Computed values

With r2SCAN+rVV10 with HSE06 band edges, we obtain for I4/mmm Na2HgO2(001) on C2/c BiVO4(010) a ΔEv (Na2HgO2 relative to BiVO4) of 1.99 eV and a ΔEc (Na2HgO2 relative to BiVO4) of 1.64 eV.

With r2SCAN+rVV10 with HSE06 band edges, we obtain for R-3m Ca2AsI(10-14) on P-4m2 CdZnTe2(001) [zincblende (100)] a ΔEv (Ca2AsI relative to CdZnTe2) of -0.34 eV and a ΔEc (Ca2AsI relative to CdZnTe2) of 0.24 eV.

Calculations on ZnSnP2(110) with a CuBr(110) overlayer with r2SCAN+rVV10 with HSE06 band edges (remark: not checked against measurements) yield a ΔEv (CuBr relative to ZnSnP2) of -0.22 eV and a ΔEc (CuBr relative to ZnSnP2) of 0.25 eV.

Calculations on Pnma CaMnO3(100) on P2/c InTaO4(110) with r2SCAN+rVV10 with HSE06 band edges yield a ΔEv (CaMnO3 relative to InTaO4) of 0.37 eV and a ΔEc (CaMnO3 relative to InTaO4) of -3.08 eV.

Calculations on Ge(110) with an YScO3(100) overlayer, lattice match 2 with r2SCAN+rVV10 with HSE06 band edges yield a ΔEv (YScO3 relative to Ge) of -3.75 eV and a ΔEc (YScO3 relative to Ge) of 1.88 eV.

With r2SCAN+rVV10 with HSE06 band edges, we obtain for trigonal SiO2(01-11) with a CdSnAs2(110) overlayer a ΔEv (CdSnAs2 relative to SiO2) of 3.90 eV and a ΔEc (CdSnAs2 relative to SiO2) of -3.77 eV.

Calculations on ZnV2O6(10-1) with a hexagonal MoTe2(0001) overlayer, lattice match 2 with r2SCAN+rVV10 with HSE06 band edges yield a ΔEv (MoTe2 relative to ZnV2O6) of 2.93 eV and a ΔEc (MoTe2 relative to ZnV2O6) of 0.551 eV.

Calculations on Nb2O5(100) with a BiNbO4(010) overlayer with r2SCAN+rVV10 with HSE06 band edges yield a ΔEv (BiNbO4 relative to Nb2O5) of 0.682 eV and a ΔEc (BiNbO4 relative to Nb2O5) of 0.716 eV.